Task: estimate the r²SCAN result for rhombohedral Ag9 Ca1 Sr2 (R-3m).
Answer: conventional cell volume (hexagonal axes) 801.4 Å³ and number of formula units Z 3

Task: estimate the GGA-PBEsol result for tetragonal Co1 Fe1 Mn2 Ni12 (I4/mmm).
Answer: unit cell volume (32 atoms) 341.8 Å³ and volume per atom 10.68 Å³

Task: estimate the r²SCAN result for EuGa2Al2 (I4/mmm).
Answer: cell volume V 199.4 Å³, number of atoms in the cell 10 and volume per atom 19.94 Å³

Task: estimate the DFT-LDA result for rhombohedral Cd1 S1 Se1 Sn1 (R3m).
Answer: volume of the conventional unit cell (hexagonal axes) 271.2 Å³, number of atoms in the cell 12 and volume per atom 22.60 Å³

Q: What does r²SCAN give for monoclinic Au5 In1 Sb2 (P2₁/m)?
A: The unit-cell volume (Z = 2) is 354.2 Å³ and the volume per atom is 22.14 Å³.

Task: estimate the HSE result for Sc6IrO12 (R-3).
Answer: conventional cell volume (hexagonal axes) 641.9 Å³ and number of atoms in the cell 57

Q: What does r²SCAN give for Rb4BaS3 (Imm2)?
A: The conventional cell volume (16 atoms) is 676.0 Å³.

Q: What does GGA-PBE give for rhombohedral Li2 S6 Ta1 V1 (R3)?
A: The volume of the unit cell (hexagonal axes, Z = 3) is 559.7 Å³ and the volume per atom is 18.66 Å³.

Task: estimate the GGA-PBEsol result for tetragonal Nb1 Ta3 W4 (P4/mmm).
Answer: unit cell volume (8 atoms) 132.0 Å³

Task: estimate the SevenNet-0+D3(BJ) (machine-learned potential) result for rhombohedral Al2 O3 (R-3).
Answer: cell volume V (hexagonal axes) 269.2 Å³ and number of formula units Z 6

Q: What does GGA-PBEsol give for tetragonal Fe4 Ge2 Yb1 (P4₂/mnm)?
A: The conventional cell volume (14 atoms) is 188.3 Å³ and the volume per atom is 13.45 Å³.

Q: What does PET-MAD-S 1.6 (machine-learned potential) give for hexagonal Au1 C2 Nb4 Si1 (P-6m2)?
A: The unit cell volume is 115.1 Å³ and the number of atoms in the cell is 8.

Task: estimate the r²SCAN result for Na7Ca2Pd (Cmcm).
Answer: conventional cell volume 1409 Å³, number of formula units Z 4 and volume per atom 35.22 Å³

Q: What does DFT-LDA give for tetragonal Hf1 Nb1 Ru1 Zn1 (I4/mmm)?
A: The conventional cell volume is 253.6 Å³ and the number of atoms in the cell is 16.

Task: estimate the MS2 result for B2 HfRu.
Answer: conventional cell volume (Z = 1) 33.04 Å³

Q: What does DFT-LDA give for Cd2Zn3Se5 (I-4m2)?
A: The conventional cell volume is 479.5 Å³ and the number of atoms in the cell is 20.